Calculated properties

| Crystal | Space group | Functional | Formation energy from the elements [eV atom⁻¹] |
|---|---|---|---|
| monoclinic magnesium zinc tin oxide Mg3Zn3SnO8 | No. 12 | SevenNet-l3i5 (machine-learned potential) | -1.88 |